{"compound": "Sb₄SiSe₄S₄", "space_group": "F4̄3m", "method": "r2SCAN+U", "net moment per formula unit [μB]": 0.00}
{"compound": "indium antimonide", "method": "HSE", "net moment per formula unit [μB]": 0.00}
{"compound": "Sr₂ZnNbO₆", "space_group": "R3̄", "method": "r²SCAN", "net moment per formula unit [μB]": 1.0}
{"compound": "monoclinic sodium yttrium chloride", "method": "r2SCAN+rVV10", "net moment per formula unit [μB]": 0.00}
{"compound": "NbN", "space_group": "R-3m", "method": "GGA-PBE", "net moment per formula unit [μB]": 0.00}
{"compound": "GdY17FeGa5O36", "space_group": "Cm", "method": "r²SCAN", "remark": "the magnetic order is undecided", "net moment per formula unit [μB]": 2.00}
{"compound": "BeHf6N4", "space_group": "C2/m", "method": "r²SCAN", "net moment per formula unit [μB]": 0.00}
{"compound": "CrMo2Pd6Zn3", "space_group": "Cmmm", "method": "vdW-DF", "remark": "not the ground state", "net moment per formula unit [μB]": 3.51}
{"compound": "CsDyS2", "space_group": "P63/mmc", "method": "r2SCAN+rVV10", "remark": "4f moments left out", "net moment per formula unit [μB]": 0.00}
{"compound": "KErTe2", "space_group": "R-3m", "method": "r²SCAN", "remark": "4f moments left out", "net moment per formula unit [μB]": 0.00}
{"compound": "MnFeAl₂", "space_group": "I4̄m2", "method": "r²SCAN", "net moment per formula unit [μB]": 5.34}
{"compound": "LiCaC₂N", "space_group": "C2/m", "method": "r²SCAN", "net moment per formula unit [μB]": 0.00}
{"compound": "K2ZnF4", "space_group": "I4/mmm", "method": "GGA-PBE", "net moment per formula unit [μB]": 0.00}
{"compound": "YCu4O8", "space_group": "P-1", "method": "r²SCAN", "remark": "the magnetic order is undecided", "net moment per formula unit [μB]": 1.00}
{"compound": "KNaSe", "space_group": "Pnma", "method": "r2SCAN+rVV10", "net moment per formula unit [μB]": 0.00}
{"compound": "B35 iron germanide", "method": "AM05", "remark": "in its own antiferromagnetic order", "net moment per formula unit [μB]": 0.00}
{"compound": "AgCrS2O8", "space_group": "C2/m", "method": "r²SCAN", "remark": "other calculations of this phase find no net moment", "net moment per formula unit [μB]": 3.0}
{"compound": "Zr7TiV16O56", "space_group": "R-3", "method": "PBE0", "net moment per formula unit [μB]": 0.00}
{"compound": "Y₆CrGe₂S₁₄", "space_group": "P1", "method": "r2SCAN+rVV10", "remark": "the magnetic order is undecided", "net moment per formula unit [μB]": 4.00}
{"compound": "MgScAlO₄", "space_group": "P2/m", "method": "HSE", "net moment per formula unit [μB]": 0.00}
{"compound": "güggenite (Cu₂MgO₃)", "method": "r2SCAN+U", "net moment per formula unit [μB]": 0.00}
{"compound": "Ni₄Zn₃Ge", "space_group": "Im3̄m", "method": "r²SCAN", "net moment per formula unit [μB]": 0.00}
{"compound": "MnNbBi₂", "space_group": "P3̄m1", "method": "GGA-PBEsol", "remark": "another spin order may be lower", "net moment per formula unit [μB]": 3.74}
{"compound": "Ge2Te3", "space_group": "R-3m", "method": "optB86b-vdW", "net moment per formula unit [μB]": 0.00}